rhombohedral ScSb$_{2}$Te$_{2}$ (space group R$\bar{3}$m) was studied in r2SCAN+rVV10, where its total spin moment equals 0.00 μB/formula unit.
Within rev-vdW-DF2, GeSbSe3 (space group R-3) is found to have a total magnetic moment per formula unit of 0.00 μB.
hexagonal chromium monohydride was studied in vdW-DF3-opt2, where its total spin moment equals 0.00 μB/formula unit.
hexagonal Ba$_{2}$PtNiSb$_{2}$ (space group P$\bar{6}$m2) was studied in GAM, where its total spin moment equals 0.42 μB/formula unit.
CaCu2Be2Si (space group Cmmm) was studied in DFT (PBEsol), where its total spin moment equals 0.00 μB/formula unit.
Within r2SCAN meta-GGA, cubic Sr$_{2}$HgSn (space group Fm$\bar{3}$m) is found to have a magnetic moment of 0.00 μB/formula unit.
monoclinic Ta$_{2}$MnFe$_{7}$Cd$_{2}$ (space group Pm) was studied in r2SCAN meta-GGA (remark: another spin order may be lower), where its net moment equals 13.78 μB per formula unit.
Within r2SCAN meta-GGA, Ti2Cr2C3 (space group R-3m) is found to have a magnetic moment per formula unit of 0.00 μB.
monoclinic MoB$_{2}$O$_{6}$ (space group P2/c) was studied in r2SCAN+U+rVV10, where its total magnetic moment equals 0.00 μB/formula unit.
cubic MgYCo$_{4}$ (space group F$\bar{4}$3m) was studied in DFT-LDA, where its net moment equals 2.20 μB per formula unit.
monoclinic NaTiOF$_{3}$ (space group P2$_{1}$/c) was studied in r2SCANh, where its net magnetic moment equals 0.00 μB/formula unit.
Ba3Au(PF6)8 (space group Fmm2) was studied in r2SCAN meta-GGA (remark: the magnetic order is undecided), where its magnetic moment equals 1.00 μB/formula unit.
CuZnS4 (space group P21/c) was studied in r2SCAN+rVV10, where its magnetic moment equals 0.00 μB/formula unit.
Within r2SCAN meta-GGA, orthorhombic Au$_{3}$AsSe$_{4}$ (space group Pmn2$_{1}$) is found to have a total magnetic moment per formula unit of 0.00 μB.
Within r2SCAN meta-GGA, orthorhombic AgPt$_{3}$O$_{6}$ (space group Cmmm) is found to have a net moment of 0.6 μB per formula unit.
Within r2SCAN meta-GGA, monoclinic SrAlC$_{2}$ (space group C2/m) is found to have a magnetic moment per formula unit of 0.00 μB.
Within r2SCAN meta-GGA, cubic Mn$_{3}$FeRu$_{12}$ (space group Im$\bar{3}$m) (remark: doubtful; another spin order may be lower) is found to have a magnetic moment per formula unit of 4.23 μB.
Within HSE06 hybrid DFT, Ba3Tm4O9 (space group R32) (remark: 4f moments left out) is found to have a net magnetic moment of 0.00 μB/formula unit.
Within HSEsol, tetragonal Mg$_{5}$Te$_{4}$S (space group I$\bar{4}$m2) is found to have a magnetic moment of 0.00 μB/formula unit.
monoclinic BaGe$_{4}$O$_{9}$ (barium tetragermanate) (space group C2) was studied in HSE06 hybrid DFT, where its net magnetic moment equals 0.00 μB/formula unit.
tetragonal Ir$_{2}$CoNiAl$_{4}$ (space group P4mm) was studied in AM05 (remark: another spin order may be lower), where its net magnetic moment equals 0.51 μB per formula unit.
Within r2SCAN meta-GGA, tetragonal LiLaBi$_{2}$ (space group P4/nmm) is found to have a net moment of 0.00 μB per formula unit.
monoclinic RhCo (space group P2/m) was studied in DFT (PBEsol) (remark: another spin order may be lower), where its magnetic moment equals 1.93 μB per formula unit.
Within r2SCAN+rVV10, trigonal Si$_{3}$B$_{18}$As$_{8}$Se (space group P321) is found to have a magnetic moment per formula unit of 0.00 μB.
Within OFR2, monoclinic FePtNi$_{4}$ (space group C2/m) is found to have a magnetic moment per formula unit of 5.82 μB.
Within r2SCAN meta-GGA, hexagonal AlF$_{3}$ (aluminum fluoride) (space group P6$_{3}$22) is found to have a magnetic moment per formula unit of 0.00 μB.
Within r2SCAN meta-GGA, triclinic Li$_{13}$Ni$_{9}$O$_{22}$ (space group P$\bar{1}$) (remark: the magnetic order is undecided) is found to have a magnetic moment per formula unit of 5.00 μB.
rhombohedral SrCoGe$_{2}$ (space group R$\bar{3}$m) was studied in r2SCAN meta-GGA, where its net moment equals 0.93 μB/formula unit.
Within DFT (PBE), tetragonal Th$_{6}$IrZn$_{2}$ (space group I4/m) is found to have a net magnetic moment per formula unit of 0.00 μB.
hexagonal Y$_{3}$Ni$_{2}$PdTl$_{3}$ (space group P$\bar{6}$2m) was studied in r2SCAN meta-GGA, where its total spin moment equals 0.00 μB per formula unit.
Within r2SCAN+rVV10, monoclinic KNO$_{2}$ (potassium nitrite) (space group P2$_{1}$/c) is found to have a net magnetic moment per formula unit of 0.00 μB.
Within DFT-LDA, tetragonal Tl$_{2}$MnSnTe$_{4}$ (space group I$\bar{4}$2m) is found to have a magnetic moment of 0.00 μB/formula unit.